{"compound": "SrYAuS3", "space_group": "Cmcm", "method": "DFT (PBEsol)", "cell volume V (Z = 4) [Å³]": 526.9}
{"compound": "orthorhombic silver(II) fluoride (AgF₂)", "space_group": "#60", "method": "r²SCAN+rVV10", "volume of the unit cell [Å³]": 309.8, "number of formula units Z": 8, "volume per atom [Å³]": 12.91}
{"compound": "scheelite strontium tungstate", "method": "r2SCAN meta-GGA", "cell volume V (24 atoms) [Å³]": 354.1, "volume per atom [Å³]": 14.76}
{"compound": "cubic CdGe₅₂Te", "space_group": "#216", "method": "r²SCANh", "cell volume (216 atoms) [Å³]": 5009, "volume per atom [Å³]": 23.19}
{"compound": "tetragonal HfPdPtCu", "space_group": "#119", "method": "r2SCAN meta-GGA", "cell volume [Å³]": 122.9, "number of atoms in the cell": 8, "volume per atom [Å³]": 15.36}
{"compound": "cubic Ca₄Pd", "space_group": "#221", "method": "HSE06 hybrid DFT", "unit cell volume (5 atoms) [Å³]": 188.5}
{"compound": "wurtzite mercury telluride", "space_group": "#186", "method": "CHGNet 0.3.0 (machine-learned potential)", "unit cell volume [Å³]": 147.5, "number of formula units Z": 2, "volume per atom [Å³]": 36.88}
{"compound": "hexagonal Rh₅B₄", "space_group": "#194", "method": "PET-OMat-S (machine-learned potential)", "unit-cell volume [Å³]": 196.6, "number of formula units Z": 2}
{"compound": "trigonal ordered Al₀.₅Ga₀.₅Sb₀.₆₂₅As₀.₃₇₅", "space_group": "#156", "method": "PET-OMat-S (machine-learned potential)", "volume of the conventional unit cell [Å³]": 442.1, "number of atoms in the cell": 16}
{"compound": "HfTi2SSe5", "space_group": "P3m1", "method": "r²SCAN+D3(BJ)", "volume of the unit cell [Å³]": 202.3, "number of atoms in the cell": 9}
{"compound": "monoclinic CoNi₂Pt₂", "space_group": "#5", "method": "DFT (PBEsol)", "unit cell volume [Å³]": 124.0, "number of atoms in the cell": 10, "volume per atom [Å³]": 12.40}
{"compound": "triclinic RbNbI₄Cl₂", "space_group": "#2", "method": "DFT-LDA", "unit cell volume [Å³]": 254.4, "number of atoms in the cell": 8}
{"compound": "orthorhombic W₂NiB₂", "space_group": "#71", "method": "MACE-MPA-0 (machine-learned potential)", "unit-cell volume (Z = 2) [Å³]": 104.3}
{"compound": "B2 uranium arsenide", "method": "HSE06 hybrid DFT", "conventional cell volume [Å³]": 43.96, "number of atoms in the cell": 2}
{"compound": "hexagonal MnWCl₅", "space_group": "#174", "method": "r²SCAN+U", "cell volume (14 atoms) [Å³]": 424.5}
{"compound": "monoclinic KMo₂P₃O₁₄", "space_group": "#4", "method": "r2SCAN meta-GGA", "unit cell volume (Z = 2) [Å³]": 602.4}
{"compound": "monoclinic ordered Ge₁.₅Si₁.₅N₄", "space_group": "#6", "method": "r2SCAN meta-GGA", "cell volume [Å³]": 158.9, "number of atoms in the cell": 14, "volume per atom [Å³]": 11.35}
{"compound": "rhombohedral Sc₄O₄N", "space_group": "#166", "method": "DFT (PBEsol)", "unit cell volume (hexagonal axes, 27 atoms) [Å³]": 297.0}
{"compound": "orthorhombic Ge₂ON₂", "space_group": "#62", "method": "r2SCAN meta-GGA", "unit-cell volume [Å³]": 267.0, "number of atoms in the cell": 20}
{"compound": "orthorhombic Nd₃ThN₄", "space_group": "#65", "method": "r2SCAN meta-GGA", "unit cell volume (Z = 2) [Å³]": 274.6}
{"compound": "hcp In", "space_group": "P63/mmc", "method": "SevenNet-l3i5 (machine-learned potential)", "remark": "doubtful: it relaxed to a cell whose proportions differ from the given one's by over 8%", "cell volume (2 atoms) [Å³]": 55.51}
{"compound": "orthorhombic Ga₆P₂As₃Sb", "space_group": "#25", "method": "PET-OMAD-S+D3(BJ) (machine-learned potential)", "unit cell volume [Å³]": 263.0, "number of formula units Z": 1, "volume per atom [Å³]": 21.92}
{"compound": "triclinic Y₁₆Mo₁₅O₄₈Se", "space_group": "#2", "method": "r²SCAN+U", "unit cell volume (Z = 1) [Å³]": 996.0, "volume per atom [Å³]": 12.45}
{"compound": "hexagonal Ba₂Ag₂CTe", "space_group": "#187", "method": "PET-OMAD-S (machine-learned potential)", "cell volume (6 atoms) [Å³]": 159.0}